DFT results

Na2AcNpCl8 in P2/m, #10 | r2SCAN+rVV10 | effective density of states at the valence band edge at 300 K: 3.3e+20 per cm³ | ΔE to next VB (same spin): 0.09 eV | energy separation between the spin-up and spin-down valence-band maxima: 1.89 eV